Q: What does r2SCAN give for K₃Fe₂H₉ in P6₃/mmc, #194?
A: The unit cell volume is 375.8 Å³, the number of formula units Z is 2 and the volume per atom is 13.42 Å³.

Q: What does r²SCAN+rVV10 give for Ge₂InSbTe₅ in R3m, #160?
A: The unit cell volume (hexagonal axes) is 809.9 Å³, the number of atoms in the cell is 27 and the volume per atom is 30.00 Å³.